Crystal, Symmetry, Theory, Result
TlMoCs2F6, Fm-3m, r2SCAN, volume of the unit cell (Z = 4) 831.2 Å³
ScBa2O4, I4/mmm, AM05, volume of the unit cell 228.4 Å³; number of atoms in the cell 14
NiCaSi2, P63/mmc, r2SCAN, volume of the unit cell (8 atoms) 137.7 Å³
β-quartz germanium oxide, P6222, PBE, volume of the unit cell (9 atoms) 151.9 Å³; volume per atom 16.88 Å³
KPtTl, P4/nmm, r2SCAN, volume of the unit cell 171.4 Å³; number of atoms in the cell 6
silver aluminum diselenide, P42/m, r2SCAN, volume of the unit cell 239.4 Å³; number of atoms in the cell 8
Pd4Hg5Te, P-4m2, r²SCAN+rVV10, volume of the unit cell 202.2 Å³; number of formula units Z 1
MgSnN2, R-3m, r2SCAN, "volume of the unit cell (hexagonal axes, 12 atoms) 134.4 Å³"
TaNbInGe, P-3m1, PBEsol, volume of the unit cell 150.9 Å³; number of atoms in the cell 8
ScSeS, Pnma, r²SCAN+rVV10, volume of the unit cell 291.0 Å³; number of atoms in the cell 12; volume per atom 24.25 Å³
Ni2TaMg, P4/mmm, HSEsol, volume of the unit cell 57.99 Å³; number of formula units Z 1; volume per atom 14.50 Å³
Mo2CGe, R3m, PBEsol, "volume of the unit cell (hexagonal axes, 12 atoms) 155.7 Å³; volume per atom 12.97 Å³"
Al2Ga2TeS3Se2, P1, HSE06, volume of the unit cell 252.9 Å³; number of formula units Z 1
Mn8Si, I4/mmm, HSE06, volume of the unit cell (Z = 2) 186.9 Å³
RbLi2CaSe4, I4mm, PET-OMat-S (machine-learned potential), volume of the unit cell 384.1 Å³; number of formula units Z 2
ReSi18N30H11, P1, r2SCAN, volume of the unit cell 615.0 Å³; number of atoms in the cell 60
antifluorite dipotassium selenide, -, LDA, volume of the unit cell (12 atoms) 414.1 Å³; volume per atom 34.51 Å³
GeBi2Te4, R-3m, rVV10, "volume of the unit cell (hexagonal axes, 21 atoms) 712.3 Å³"
CdMgBi2CaI2Br10, C2, r2SCAN, volume of the unit cell (Z = 2) 1204 Å³; volume per atom 35.41 Å³
MgZrZn, P4/nmm, HISS+SOC, volume of the unit cell (Z = 2) 119.2 Å³
Sr2ZrPdO6, Fm-3m, LDA, volume of the unit cell 500.6 Å³; number of formula units Z 4; volume per atom 12.51 Å³
ordered Mo0.75W0.25O3, P1, vdW-DF2, volume of the unit cell 226.7 Å³; number of atoms in the cell 16
Ti3W3Al2C4, P-3m1, PET-OMat-S (machine-learned potential), volume of the unit cell (12 atoms) 149.6 Å³
C12H4I4O2S4, P-1, rVV10, volume of the unit cell (26 atoms) 433.1 Å³
B2 PdZn, -, PBEsol, volume of the unit cell 27.35 Å³; number of formula units Z 1
Ru3TiHf, P4mm, PET-OMat-S (machine-learned potential), volume of the unit cell (10 atoms) 157.3 Å³; volume per atom 15.73 Å³
PbSrO2, P4/mmm, MACE-MPA-0 (machine-learned potential), volume of the unit cell 72.14 Å³; number of atoms in the cell 4
LiOs2Be7Si2, P3m1, r2SCAN, volume of the unit cell (12 atoms) 116.5 Å³; volume per atom 9.710 Å³
Al4AsP3, P-43m, r2SCAN, volume of the unit cell 169.1 Å³; number of formula units Z 1; volume per atom 21.14 Å³
AgIrMg4Ge2, P-6m2, HSE06, volume of the unit cell (Z = 1) 145.3 Å³
AlCr4N3, P63/mmc, MACE-MPA-0 (machine-learned potential), volume of the unit cell 153.2 Å³; number of formula units Z 2
NiMn3P2, Pmc21, r2SCAN, volume of the unit cell (12 atoms) 151.9 Å³